Computed values

* Rb2CuVS4 (space group No. 70): r²SCAN+D3 volume of the unit cell (Z = 8) 1655 Å³, volume per atom 25.86 Å³
* YSc5C2 (space group C2/m): r2SCAN volume of the unit cell 327.3 Å³, number of formula units Z 2, volume per atom 20.46 Å³